Calculated properties

r2SCAN gives MnLaSbO₆ [P312] a highest Γ-point phonon frequency without LO–TO splitting of 692 cm⁻¹, an IR intensity ratio I_max/ΣI of 42 %, an IR intensity of the strongest mode of 3344 km/mol per formula unit, a ΣI_IR/V (all modes) of 67.40 km/mol per Å³ and a strongest IR peak wavenumber of 460 cm⁻¹.

r2SCAN predicts that Zn₂Cu₃Ca [P6/mmm] has a highest Γ-point phonon frequency without LO–TO splitting of 246 cm⁻¹, a minimum optical vibrational frequency of 67 cm⁻¹ and a frequency of Ca vibrating in phase with its periodic images of 168 cm⁻¹.